compound	symmetry	case	method	result
Sr4Mn3O10(001) surface	Cmce, no. 64	terminated by a half layer of O, with SrMnO2 beneath, from the bulk band edges	DFT-HSE06	valence band maximum below the vacuum level 7.19 eV
CoIrGe	Pnma, no. 62	-	r2SCAN + SOC	magnetocrystalline anisotropy constant 1.96 MJ/m³; magnetocrystalline anisotropy energy 0.48 meV per magnetic atom; anisotropy field Ba 11 T; hardness parameter κ 3.55; upper limit of the energy product 39 kJ/m³; spin-only saturation magnetization μ₀M_s 0.44 T